{"formula": "Bi3Ca5O12", "sg": "P-62m", "xc": "r2SCAN meta-GGA", "a-axis length [angstrom]": 9.695, "c-axis length [angstrom]": 3.401}
{"formula": "Al2Se4Sr", "sg": "Cccm", "case": "Si substitutional on Al", "xc": "r²SCAN+rVV10 with HSE06 band edges", "remark": "further charges may be stable", "(+/0) level relative to the valence band maximum [eV]": 2.83, "(+/0) level's depth below the conduction band minimum [eV]": 1.27, "(0/−) level relative to the valence band maximum [eV]": 2.89, "(0/−) level's depth below the conduction band minimum [eV]": 1.21, "(−/3−) level relative to the valence band maximum [eV]": 3.76, "(−/3−) level's depth below the conduction band minimum [eV]": 0.34}
{"formula": "HfO6TaV2", "sg": "R3", "xc": "PBEsol+DMFT", "remark": "not the ground state", "max. long-lived d moment (PM state) [μB]": 2.761, "largest instantaneous d-electron local moment [μB]": 2.887}
{"formula": "molybdenum sulfide selenide", "sg": "P-3m1", "case": "electron transport", "xc": "r²SCAN with spin–orbit coupling", "remark": "The undoped crystal's own electrons and holes change the coefficient by 10 μV/K or more up to 10¹⁹ per cm³ at 900 K, and the second set's often at heavier doping and lower temperature too. Those values hang on the gap, and on giving electrons and holes the same relaxation time. r2SCAN usually makes a gap too narrow. HSE06 gives these bands a gap of 1.29 eV", "Seebeck coefficient α for a doping density of 1e+18/cm³ at 300 K [uV/K]": -647, "Seebeck coefficient α for a doping density of 1e+19/cm³ at 300 K [uV/K]": -450, "Seebeck coefficient α for a doping density of 1e+20/cm³ at 300 K [uV/K]": -260, "Seebeck coefficient α for a doping density of 1e+21/cm³ at 300 K [uV/K]": -101}